r²SCAN predicts that SrAs2O6 (space group P63/mcm) has a Pugh ratio (K/G) of 2.00, a longitudinal wave speed c_L of 6.50 km/s, a transverse speed of sound of 3.56 km/s, a Debye velocity of 3.97 km/s, a Θ_D of 510 K and a theoretical minimum κ_L of 1.4 W/(m·K). r²SCAN predicts that YRu2Al2B (space group P4/mmm) has an a-axis plasma energy of 3.7 eV and a c-axis plasma frequency of 4.2 eV. r²SCAN gives Ag2ZnSiO4 (space group Pc) a phonon contribution to the Helmholtz free energy (T = 50 K) of 63 meV per atom, a phonon contribution to the Helmholtz free energy (T = 100 K) of 59 meV per atom, a phonon contribution to the Helmholtz free energy (T = 200 K) of 44 meV per atom, a phonon contribution to the Helmholtz free energy (T = 298 K) of 20 meV per atom, a phonon contribution to the Helmholtz free energy (T = 600 K) of -88 meV per atom and a phonon contribution to the Helmholtz free energy (T = 1000 K) of -287 meV per atom. r²SCAN+rVV10 with HSE06 band edges gives La on Sr's site in SrTe2F10 (space group C2/c) a (+/-) defect level above the top of the valence band of 4.50 eV and a (+/-) defect level below the bottom of the conduction band of 2.06 eV. r²SCAN predicts that Mg2NbIr2 (space group Cmmm) has a mean Bader charge on magnesium atoms of 1.30 e, a mean Bader charge on niobium atoms of 1.45 e and a mean Bader charge on iridium atoms of -2.02 e. HSE06 gives W6MoRh (space group Cmmm) an elastic-constant Debye temperature T_D of 371.4 K. r²SCAN predicts that wurtzite BeO (space group P63mc) (remark: without LO-TO splitting) has a highest-frequency Γ mode without LO–TO splitting of 890 cm⁻¹. Experimentally, it has a highest zone-centre phonon of 1097 cm⁻¹ (bromellite, Raman). r²SCAN+rVV10 predicts that C2H9N4O5P (space group P-1) has a G-modulus of 7.0 GPa, a Young's modulus E of 18.9 GPa, a Poisson's ratio ν of 0.35, a density of 1.72 g/cm3, a bulk modulus −V(∂P/∂V) of 17.0 GPa and an elastic anisotropy (universal index) of 5.3. PBEsol gives KCdCO3F (space group P-6m2) (at 6 GPa) (remark: doubtful) a directionally averaged hole effective mass (harmonic mean) of 6.430 m₀. r²SCAN predicts that Mg2CoN2 (space group C2/m) has a V_zz(Co) of -2.73 ×10²¹ V/m², an asymmetry parameter of the electric field gradient at Co of 0.45, an absolute value of the nuclear quadrupole coupling constant of cobalt of 27.7 MHz and a highest Co NQR frequency of 5.82 MHz. r²SCAN+rVV10 gives Hf32Mg2O66 glass (remark: a learned potential made the glass) a density of 9.28 g/cm3. r²SCAN gives Al4Si3 (space group P4/mmm) a density of 2.78 g/cm3, a decomposition energy ΔE_d (compound minus competing phases) of 319 meV per atom, a cohesive energy (E_coh) of 3.73 eV atom⁻¹ and a DOS at E_F of 0.41 per eV per atom.